Simulation summary

Cd7CoCr22S40 (Cm) / r²SCAN / largest atomic moment: 3.24 μB / magnetisation: 0.57 T / lead of parallel spins over the best other order: -21.6 meV per magnetic atom
ZrVS2Se2 (P-6m2) / HSEsol / calculated band gap: 0.00 eV
V2Cu (Fmmm) / HSE / lowest optical phonon at the zone centre (negative if imaginary): 111.5 cm⁻¹
Sr2CaSnN (P4/mmm) / r2SCAN+rVV10 / plasma frequency: 2.70 eV / rms Fermi velocity: 3.59 ×10⁵ m/s / resistivity times mean free path: 26.2 ×10⁻¹⁶ Ω m² / lowest plasma frequency: 2.16 eV / highest plasma frequency: 3.55 eV / resistivity times mean free path along best axis: 14.4 ×10⁻¹⁶ Ω m²
Mg2TiSiN4 (Pmn2_1) / vdW-DF-cx (remark: doubtful: it includes the strain energy of another functional's geometry) / formation energy: -1.46 eV per atom
BaSrPdGa (R3m) / r2SCAN+rVV10 / colour CIELAB (L*): 81 / colour CIELAB (a*): -5 / colour CIELAB (b*): 10 / colour CIELAB (C*): 11
TiTaMo2 (Fm-3m) / r²SCAN / interband ε2 (0.5 eV): 62 / interband ε2 (0.75 eV): 37 / interband ε2 (1 eV): 22 / interband ε2 (1.25 eV): 28 / interband ε2 (1.5 eV): 16 / interband ε2 (2 eV): 15
MnZn15 (P-6m2) / r2SCAN+SOC / spin magnetisation: 0.17 T